According to r2SCAN+U, BiMnTeO6 (P21/c) has a magnitude of the spin contribution to the manganese magnetic moment in the presence of SOC of 3.32 μ_B.
At the Boltzmann equation in the hybrid HSE06 level, HfSi2O6 (C2/c) shows a relative coherence contribution to the lattice thermal conductivity at room temperature (BTE, HSE06) of 2.56 %, a ratio of κL along the most conductive direction to that along the least conductive at room temperature (Boltzmann transport, HSE06) of 1.56, a HSE06-BTE phonon thermal conductivity at room temperature, minimised over all directions of 9.16 W/m-K, an average phonon linewidth-to-frequency ratio at room temperature from the Boltzmann transport equation with HSE06 of 1.07 %, a HSE06-BTE ⟨κl⟩ at room temperature of 11.31 W/m-K and a directionally averaged HSE06 κL at room temperature with 20 nm grains of 4.21 W/m-K.
According to DFT-r2SCAN, Y2Ge3 (Immm) has a single-crystal elastic constant C44 of 46.1 GPa, a single-crystal elastic constant C55 of 68.5 GPa and a single-crystal elastic constant C66 of 49.0 GPa.
At the DFT-r2SCAN level, the (310) facet of ordered Mg0.25Hg0.75Se (P-43m) (remark: perhaps lowered by a distortion) shows a surface energy γ of 0.24 J/m2.
According to DFT-r2SCAN, SnSi5 (P-1) has a volumetric mass density of 3.23 g/cm³, a formation energy with respect to competing phases of 64 meV/atom and a cohesive energy (E_coh) of 4.37 eV per atom.
At the DFT-PBEsol level, Zr4Co3NiSi4 (I-42m) (+1.5% biaxial strain in the (001) plane, other dimensions held) shows a density of electronic states g(E) within roughly 0.4 eV on either side of the Fermi level of 1.154 states/eV per atom, a strain energy Es of 7.397 meV/atom and an average in-plane stress (σxx + σyy)/2 (tensile > 0) of 5.027 GPa.
At the DFT-r2SCAN level, BaZn2Ge2 (I4/mmm) shows an average interband contribution to Im(ε) in the 800–2500 nm range of 17.
At the r2SCAN+rVV10 level, C13H8ClNO3 (P-1) shows a number of electrons in occupied 2p states per C atom of 2.7, a normalized first moment of the occupied C 2p projected density of states about the VBM of -4.80 eV, a number of electrons in occupied 1s states per H atom of 0.7, a normalized first moment of the occupied H 1s projected density of states about the VBM of -5.33 eV, a number of electrons in occupied 2p states per O atom of 4.3 and a normalized first moment of the occupied O 2p projected density of states about the VBM of -4.28 eV.